Computed values

[r2SCAN] beta-La2WO6 (P212121), at 300 K: 50% thermal conductivity accumulation frequency = 50 cm-1, 90% thermal conductivity accumulation frequency = 315 cm-1
[r2SCAN] TiGaSbO6 (P42nm), temp. 600 K: 50% thermal conductivity accumulation frequency = 87 cm-1, 90% thermal conductivity accumulation frequency = 246 cm-1
[r2SCAN+U] Co3O2F4 (P21/c), at 300 K: 50% thermal conductivity accumulation frequency = 87 cm-1, 90% thermal conductivity accumulation frequency = 213 cm-1
[r2SCAN] VCr2Se4 (C2/m), temp. 600 K: 50% thermal conductivity accumulation frequency = 66 cm-1, 90% thermal conductivity accumulation frequency = 136 cm-1
[r2SCAN+rVV10] InGdBa2Se5 (Cmc21), temp. 300 K: 50% thermal conductivity accumulation frequency = 36 cm-1, 90% thermal conductivity accumulation frequency = 89 cm-1
[r2SCAN] MgSrSi (Pnma), temp. 300 K: 50% thermal conductivity accumulation frequency = 52 cm-1, 90% thermal conductivity accumulation frequency = 159 cm-1
[r2SCAN] germanium(IV) oxide (Pna21), temp. 300 K: 50% thermal conductivity accumulation frequency = 58 cm-1, 90% thermal conductivity accumulation frequency = 178 cm-1
[r2SCAN+rVV10] CdMgTe2 (Cm), temp. 300 K: 50% thermal conductivity accumulation frequency = 23 cm-1, 90% thermal conductivity accumulation frequency = 60 cm-1
[r2SCAN] Ti8CN7 (Fm-3m), at 300 K: 50% thermal conductivity accumulation frequency = 151 cm-1, 90% thermal conductivity accumulation frequency = 209 cm-1
[r2SCAN] Ca3SbBO3 (P63/mmc), at 300 K: 50% thermal conductivity accumulation frequency = 57 cm-1, 90% thermal conductivity accumulation frequency = 172 cm-1
[r2SCAN+rVV10] BaLi2SiSe4 (I-42m), temp. 600 K: 50% thermal conductivity accumulation frequency = 45 cm-1, 90% thermal conductivity accumulation frequency = 95 cm-1
[r2SCAN] Ba3BP3O12 (Ibca), at 300 K: 50% thermal conductivity accumulation frequency = 47 cm-1, 90% thermal conductivity accumulation frequency = 404 cm-1
[r2SCAN] Ca2Si5N8 (Cc), at 600 K: 50% thermal conductivity accumulation frequency = 86 cm-1, 90% thermal conductivity accumulation frequency = 568 cm-1
[r2SCAN] chalcopyrite NaPN2 (I-42d), at 300 K: 50% thermal conductivity accumulation frequency = 99 cm-1, 90% thermal conductivity accumulation frequency = 340 cm-1
[r2SCAN] HfZrO4 (I41md), at 600 K: 50% thermal conductivity accumulation frequency = 74 cm-1, 90% thermal conductivity accumulation frequency = 253 cm-1
[r2SCAN] HfFeIrAl (F-43m), at 300 K: 50% thermal conductivity accumulation frequency = 82 cm-1, 90% thermal conductivity accumulation frequency = 137 cm-1
[r2SCAN] Be2Ge2As3P (C2), temp. 600 K: 50% thermal conductivity accumulation frequency = 67 cm-1, 90% thermal conductivity accumulation frequency = 119 cm-1
[r2SCAN+U] Ni2MgO4 (I41/a), temp. 600 K: 50% thermal conductivity accumulation frequency = 88 cm-1, 90% thermal conductivity accumulation frequency = 222 cm-1
[r2SCAN] BiAsO4 (I41/a), at 600 K: 50% thermal conductivity accumulation frequency = 84 cm-1, 90% thermal conductivity accumulation frequency = 401 cm-1
[r2SCAN+rVV10] AlGaS3 (Cmc21), temp. 300 K: 50% thermal conductivity accumulation frequency = 58 cm-1, 90% thermal conductivity accumulation frequency = 137 cm-1
[r2SCAN+rVV10] CaIn2P2 (R-3m), at 300 K: 50% thermal conductivity accumulation frequency = 45 cm-1, 90% thermal conductivity accumulation frequency = 113 cm-1
[r2SCAN+rVV10] Ba6Te3SeS2 (C2/m), at 300 K: 50% thermal conductivity accumulation frequency = 38 cm-1, 90% thermal conductivity accumulation frequency = 81 cm-1
[r2SCAN] HoOCl (P4/nmm), at 600 K: 50% thermal conductivity accumulation frequency = 93 cm-1, 90% thermal conductivity accumulation frequency = 457 cm-1
[r2SCAN] CaHfWO6 (P-31c), at 600 K: 50% thermal conductivity accumulation frequency = 57 cm-1, 90% thermal conductivity accumulation frequency = 204 cm-1